Computed values

According to r2SCAN, MgVSn₄ (I4/mcm) has a V quadrupolar coupling magnitude of 0.737 MHz, a highest nuclear quadrupole resonance frequency of vanadium of 0.158 MHz, a Vzz at the Sn nucleus of -15.1 ×10²¹ V/m² and a η of the EFG at Sn of 0.41.

According to r2SCAN, LiBiCdF₆ (P3̄1c) has a Bi quadrupolar coupling magnitude of 33.4 MHz, a highest nuclear quadrupole resonance frequency of bismuth of 5.57 MHz, a Vzz at the Cd nucleus of 3.93 ×10²¹ V/m², a η of the EFG at Cd of 0.00, a Vzz at the F nucleus of 6.35 ×10²¹ V/m² and a η of the EFG at F of 0.76.

At the r2SCAN level, CaBiO₃ (R3̄) shows a Bi quadrupolar coupling magnitude of 59.1 MHz, a highest nuclear quadrupole resonance frequency of bismuth of 9.85 MHz, a Vzz at the O nucleus of 9.23 ×10²¹ V/m², a η of the EFG at O of 0.36, an O quadrupolar coupling magnitude of 5.72 MHz and a highest nuclear quadrupole resonance frequency of oxygen of 1.67 MHz.

At the r2SCAN level, MnPd₈Zn₂ (C2/m) shows a Zn quadrupolar coupling magnitude of 4.88 MHz and a highest nuclear quadrupole resonance frequency of zinc of 1.46 MHz.

At the r2SCAN+rVV10 level, TiSbSe₄ (C2/m) shows a Sb quadrupolar coupling magnitude of 52.7 MHz and a highest nuclear quadrupole resonance frequency of antimony of 15.4 MHz.

At the r2SCAN level, MoCoAs (Pnma) shows a Co quadrupolar coupling magnitude of 5.24 MHz, a highest nuclear quadrupole resonance frequency of cobalt of 1.09 MHz, a Vzz at the As nucleus of -2.77 ×10²¹ V/m², a η of the EFG at As of 0.41, an As quadrupolar coupling magnitude of 20.8 MHz and a highest nuclear quadrupole resonance frequency of arsenic of 10.7 MHz.

At the r2SCAN level, LaMgSn (Pnma) shows a Mg quadrupolar coupling magnitude of 2.45 MHz, a highest nuclear quadrupole resonance frequency of magnesium of 0.675 MHz, a Vzz at the Sn nucleus of 11.7 ×10²¹ V/m² and a η of the EFG at Sn of 0.13.

At the r2SCAN level, Ca2SbO2Se2 (C2/m) shows a Sb quadrupolar coupling magnitude of 86.2 MHz, a highest nuclear quadrupole resonance frequency of antimony of 23.7 MHz, a Vzz at the O nucleus of 6.43 ×10²¹ V/m², a η of the EFG at O of 0.05, an O quadrupolar coupling magnitude of 3.98 MHz and a highest nuclear quadrupole resonance frequency of oxygen of 1.19 MHz.

According to r2SCAN, CsV₃O₆(SeO₃)₂ (P6₃) has a V quadrupolar coupling magnitude of 8.07 MHz and a highest nuclear quadrupole resonance frequency of vanadium of 1.66 MHz.

At the r2SCAN+rVV10 level, C₁₃H₁₁BF₂N₂O (P1̄) shows an O quadrupolar coupling magnitude of 7.93 MHz and a highest nuclear quadrupole resonance frequency of oxygen of 2.37 MHz.

At the r2SCAN level, SrLa₂IrO₆ (P2₁/c) shows a Sr quadrupolar coupling magnitude of 30.8 MHz and a highest nuclear quadrupole resonance frequency of strontium of 5.12 MHz.

At the r2SCAN+U+rVV10 level, FeSnF₆·6H₂O (R3̄) shows an O quadrupolar coupling magnitude of 9.11 MHz, a highest nuclear quadrupole resonance frequency of oxygen of 2.55 MHz, a Vzz at the F nucleus of 11.0 ×10²¹ V/m² and a η of the EFG at F of 0.24.

According to r2SCAN+U, Ag₂FeAlO₄ (P3̄m1) has an Al quadrupolar coupling magnitude of 4.96 MHz and a highest nuclear quadrupole resonance frequency of aluminum of 1.49 MHz.

At the r2SCAN level, TaNb2Au (Cmmm) shows a Nb quadrupolar coupling magnitude of 40.0 MHz and a highest nuclear quadrupole resonance frequency of niobium of 6.66 MHz.

At the r2SCAN level, PdPtCuSn (I4̄m2) shows a Cu quadrupolar coupling magnitude of 16.8 MHz, a highest nuclear quadrupole resonance frequency of copper of 8.39 MHz, a Vzz at the Sn nucleus of -5.74 ×10²¹ V/m² and a η of the EFG at Sn of 0.00.

At the r2SCAN+U+rVV10 level, RbYVCl₆ (P3̄1c) shows a Cl quadrupolar coupling magnitude of 10.1 MHz and a highest nuclear quadrupole resonance frequency of chlorine of 5.40 MHz.

At the r2SCAN+rVV10 level, LiUI₆ (P3̄1m) shows an I quadrupolar coupling magnitude of 237 MHz and a highest nuclear quadrupole resonance frequency of iodine of 64.8 MHz.

At the r2SCAN+rVV10 level, Li₂ThI₆ (P3̄1c) shows an I quadrupolar coupling magnitude of 96.3 MHz and a highest nuclear quadrupole resonance frequency of iodine of 28.6 MHz.

According to r2SCAN+rVV10, C₇H₁₇NO₇S (P1̄) has a S quadrupolar coupling magnitude of 3.83 MHz and a highest nuclear quadrupole resonance frequency of sulfur of 2.21 MHz.

According to r2SCAN, perovskite CaNbO₃ has a Nb quadrupolar coupling magnitude of 20.9 MHz and a highest nuclear quadrupole resonance frequency of niobium of 3.47 MHz.

At the r2SCAN level, Ca₂LaRhPt₂Pb₃ (Amm2) shows a La quadrupolar coupling magnitude of 14.4 MHz, a highest nuclear quadrupole resonance frequency of lanthanum of 2.84 MHz, a Vzz at the Rh nucleus of 7.42 ×10²¹ V/m² and a η of the EFG at Rh of 0.23.

According to r2SCAN+rVV10, Rb2CaBrCl3 (Immm) has a Ca quadrupolar coupling magnitude of 1.16 MHz, a highest nuclear quadrupole resonance frequency of calcium of 0.238 MHz, a Vzz at the Br nucleus of 4.56 ×10²¹ V/m², a η of the EFG at Br of 0.68, a Br quadrupolar coupling magnitude of 34.0 MHz and a highest nuclear quadrupole resonance frequency of bromine of 18.3 MHz.

At the r2SCAN level, Ag₃ZnGaAl (P2₁/m) shows a Ga quadrupolar coupling magnitude of 19.5 MHz, a highest nuclear quadrupole resonance frequency of gallium of 10.4 MHz, a Vzz at the Al nucleus of -0.49 ×10²¹ V/m², a η of the EFG at Al of 0.13, an Al quadrupolar coupling magnitude of 1.75 MHz and a highest nuclear quadrupole resonance frequency of aluminum of 0.523 MHz.

At the r2SCAN+rVV10 level, C₁₆H₈Cl₂N₆NiO₄ (P1̄) shows a Cl quadrupolar coupling magnitude of 19.2 MHz and a highest nuclear quadrupole resonance frequency of chlorine of 9.76 MHz.

According to r2SCAN, SrBe2F6 (C2/c) has a Be quadrupolar coupling magnitude of 0.401 MHz and a highest nuclear quadrupole resonance frequency of beryllium of 0.211 MHz.

According to r2SCAN, ZrTi₂Zn₉ (R3̄m) has a Ti quadrupolar coupling magnitude of 0.242 MHz and a highest nuclear quadrupole resonance frequency of titanium of 0.052 MHz.

At the r2SCAN level, SrCaCu2Ge2 (P-3m1) shows a Ca quadrupolar coupling magnitude of 0.802 MHz, a highest nuclear quadrupole resonance frequency of calcium of 0.172 MHz, a Vzz at the Cu nucleus of 3.57 ×10²¹ V/m², a η of the EFG at Cu of 0.00, a Cu quadrupolar coupling magnitude of 19.0 MHz and a highest nuclear quadrupole resonance frequency of copper of 9.50 MHz.

According to r2SCAN+U, Ba₄Bi₃CuO₁₂ (I4/mmm) has a Cu quadrupolar coupling magnitude of 94.7 MHz and a highest nuclear quadrupole resonance frequency of copper of 47.4 MHz.

At the r2SCAN level, RbSbTeO₆ (P312) shows an O quadrupolar coupling magnitude of 6.82 MHz and a highest nuclear quadrupole resonance frequency of oxygen of 1.85 MHz.

At the r2SCAN+rVV10 level, Sr₂Rh₃Bi₄ (Fmmm) shows a Bi quadrupolar coupling magnitude of 457 MHz and a highest nuclear quadrupole resonance frequency of bismuth of 75.9 MHz.

According to r2SCAN, VMnRuPt (Pmmm) has a Mn quadrupolar coupling magnitude of 3.44 MHz, a highest nuclear quadrupole resonance frequency of manganese of 0.978 MHz, a Vzz at the Ru nucleus of -5.71 ×10²¹ V/m², a η of the EFG at Ru of 0.62, a Ru quadrupolar coupling magnitude of 63.5 MHz and a highest nuclear quadrupole resonance frequency of ruthenium of 17.9 MHz.

At the r2SCAN level, Ba₂Ir₃CuSn₄ (P4̄m2) shows a Cu quadrupolar coupling magnitude of 14.9 MHz and a highest nuclear quadrupole resonance frequency of copper of 7.44 MHz.